Ir2HfIn (space group I4/mmm); r2SCAN meta-GGA; states at the Fermi level per eV per atom of its element (Ir 5d) 0.19; states at the Fermi level per eV per atom of its element (Hf 5d) 0.23; states at the Fermi level per eV per atom of its element (In 5s) 0.022; states at the Fermi level per eV per atom of its element (In 5p) 0.13
Ca3La3Pd4 (space group Amm2); r2SCAN meta-GGA; states at the Fermi level per eV per atom of its element (Ca 3d) 0.48; states at the Fermi level per eV per atom of its element (La 5d) 1.10; states at the Fermi level per eV per atom of its element (La 4f) 0.11; states at the Fermi level per eV per atom of its element (Pd 4d) 0.11
W6Ni6C (space group Fd-3m); r2SCAN meta-GGA; states at the Fermi level per eV per atom of its element (W 5d) 0.73; states at the Fermi level per eV per atom of its element (Ni 3d) 0.91; states at the Fermi level per eV per atom of its element (C 2p) 0.082
Sr2ZnIn3 (space group Pmm2); r2SCAN meta-GGA; states at the Fermi level per eV per atom of its element (Sr 4d) 0.43; states at the Fermi level per eV per atom of its element (Zn 3d) 0.006; states at the Fermi level per eV per atom of its element (In 5s) 0.016; states at the Fermi level per eV per atom of its element (In 5p) 0.38
LaCr6S8 (space group R-3); r2SCAN meta-GGA; states at the Fermi level per eV per atom of its element (La 5d) 0.058; states at the Fermi level per eV per atom of its element (La 4f) 0.024; states at the Fermi level per eV per atom of its element (Cr 3d) 0.33; states at the Fermi level per eV per atom of its element (S 3p) 0.071
AgIn2 (space group Cmmm); r2SCAN meta-GGA; states at the Fermi level per eV per atom of its element (Ag 4d) 0.051; states at the Fermi level per eV per atom of its element (In 5s) 0.099; states at the Fermi level per eV per atom of its element (In 5p) 0.35
La5GeTe4 (space group I4/m); r²SCAN+rVV10; states at the Fermi level per eV per atom of its element (La 5d) 0.78; states at the Fermi level per eV per atom of its element (La 4f) 0.15; states at the Fermi level per eV per atom of its element (Ge 4s) 0.003; states at the Fermi level per eV per atom of its element (Ge 4p) 0.14; states at the Fermi level per eV per atom of its element (Te 5s) 0.004; states at the Fermi level per eV per atom of its element (Te 5p) 0.067
Sc6Cu2Ga (space group Immm); r2SCAN meta-GGA; states at the Fermi level per eV per atom of its element (Sc 3d) 0.93; states at the Fermi level per eV per atom of its element (Cu 3d) 0.15; states at the Fermi level per eV per atom of its element (Ga 4s) 0.021; states at the Fermi level per eV per atom of its element (Ga 4p) 0.37
Ba2RhZnN (space group P21/m); r²SCAN+rVV10; states at the Fermi level per eV per atom of its element (Ba 5d) 0.16; states at the Fermi level per eV per atom of its element (Rh 4d) 0.30; states at the Fermi level per eV per atom of its element (Zn 3d) 0.008; states at the Fermi level per eV per atom of its element (N 2p) 0.21
Ir5Sn6Bi (space group I4mm); r2SCAN meta-GGA; states at the Fermi level per eV per atom of its element (Ir 5d) 0.13; states at the Fermi level per eV per atom of its element (Sn 5s) 0.040; states at the Fermi level per eV per atom of its element (Sn 5p) 0.065; states at the Fermi level per eV per atom of its element (Bi 6s) 0.021; states at the Fermi level per eV per atom of its element (Bi 6p) 0.17
BaSrSn6 (space group P-6m2); r2SCAN meta-GGA; states at the Fermi level per eV per atom of its element (Ba 5d) 0.27; states at the Fermi level per eV per atom of its element (Sr 4d) 0.26; states at the Fermi level per eV per atom of its element (Sn 5s) 0.057; states at the Fermi level per eV per atom of its element (Sn 5p) 0.33
TiCrB3 (space group Cmcm); r2SCAN meta-GGA; states at the Fermi level per eV per atom of its element (Ti 3d) 0.54; states at the Fermi level per eV per atom of its element (Cr 3d) 1.43; states at the Fermi level per eV per atom of its element (B 2p) 0.088
LiHfAl6 (space group P4/mmm); r2SCAN meta-GGA; states at the Fermi level per eV per atom of its element (Hf 5d) 0.64; states at the Fermi level per eV per atom of its element (Al 3p) 0.24
NiSe2 (space group P-3m1); r²SCAN+rVV10; states at the Fermi level per eV per atom of its element (Ni 3d) 0.50; states at the Fermi level per eV per atom of its element (Se 4p) 0.36
Zr5BiP2 (space group I4/mcm); r2SCAN meta-GGA; states at the Fermi level per eV per atom of its element (Zr 4d) 0.64; states at the Fermi level per eV per atom of its element (Bi 6s) 0.009; states at the Fermi level per eV per atom of its element (Bi 6p) 0.059; states at the Fermi level per eV per atom of its element (P 3p) 0.11
La3Ga2Sn2 (space group Immm); r2SCAN meta-GGA; states at the Fermi level per eV per atom of its element (La 5d) 0.74; states at the Fermi level per eV per atom of its element (La 4f) 0.063; states at the Fermi level per eV per atom of its element (Ga 4s) 0.023; states at the Fermi level per eV per atom of its element (Ga 4p) 0.25; states at the Fermi level per eV per atom of its element (Sn 5s) 0.013; states at the Fermi level per eV per atom of its element (Sn 5p) 0.12
La2Cu4Ga3Ge (space group P-4m2); r2SCAN meta-GGA; states at the Fermi level per eV per atom of its element (La 5d) 0.90; states at the Fermi level per eV per atom of its element (La 4f) 0.086; states at the Fermi level per eV per atom of its element (Cu 3d) 0.14; states at the Fermi level per eV per atom of its element (Ga 4s) 0.044; states at the Fermi level per eV per atom of its element (Ga 4p) 0.53; states at the Fermi level per eV per atom of its element (Ge 4s) 0.039
Hf4Ni7Ge6 (space group Im-3m); r2SCAN meta-GGA; states at the Fermi level per eV per atom of its element (Hf 5d) 0.88; states at the Fermi level per eV per atom of its element (Ni 3d) 0.89; states at the Fermi level per eV per atom of its element (Ge 4s) 0.029; states at the Fermi level per eV per atom of its element (Ge 4p) 0.31
Pa2ScB6C3 (space group P6/mmm); r2SCAN meta-GGA; states at the Fermi level per eV per atom of its element (Pa 6d) 0.27; states at the Fermi level per eV per atom of its element (Pa 5f) 1.69; states at the Fermi level per eV per atom of its element (Sc 3d) 0.66; states at the Fermi level per eV per atom of its element (B 2p) 0.098; states at the Fermi level per eV per atom of its element (C 2p) 0.12
BaTl2 (space group P63/mmc); r2SCAN meta-GGA; states at the Fermi level per eV per atom of its element (Ba 5d) 0.12; states at the Fermi level per eV per atom of its element (Tl 6s) 0.018; states at the Fermi level per eV per atom of its element (Tl 6p) 0.094
Hf2AgZn16 (space group R3m); r2SCAN meta-GGA; states at the Fermi level per eV per atom of its element (Hf 5d) 0.84; states at the Fermi level per eV per atom of its element (Ag 4d) 0.024; states at the Fermi level per eV per atom of its element (Zn 3d) 0.006
Zr3Co2Rh (space group P4/mmm); r2SCAN meta-GGA; states at the Fermi level per eV per atom of its element (Zr 4d) 0.78; states at the Fermi level per eV per atom of its element (Co 3d) 0.22; states at the Fermi level per eV per atom of its element (Rh 4d) 0.43
PaOTe (space group P4/nmm); r²SCAN+rVV10; states at the Fermi level per eV per atom of its element (Pa 6d) 0.13; states at the Fermi level per eV per atom of its element (Pa 5f) 1.16; states at the Fermi level per eV per atom of its element (O 2p) 0.008; states at the Fermi level per eV per atom of its element (Te 5s) 0.003; states at the Fermi level per eV per atom of its element (Te 5p) 0.070
ScTiPd4Al2 (space group P4/mmm); r2SCAN meta-GGA; states at the Fermi level per eV per atom of its element (Sc 3d) 0.47; states at the Fermi level per eV per atom of its element (Ti 3d) 1.37; states at the Fermi level per eV per atom of its element (Pd 4d) 0.27; states at the Fermi level per eV per atom of its element (Al 3p) 0.44